At the M05-2X level, BiCuSeO (space group P4/nmm) shows a computed minimum vertical band gap of 4.357 eV. According to r2SCAN+U, BaLa$_2$Mn$_3$O$_9$ (space group P$\bar{3}$c1) has a mean Bader effective charge Q$_B$ of Ba of 1.56 e, a mean Bader effective charge Q$_B$ of La of 2.17 e, a mean Bader effective charge Q$_B$ of Mn of 1.86 e and a mean Bader effective charge Q$_B$ of O of -1.27 e.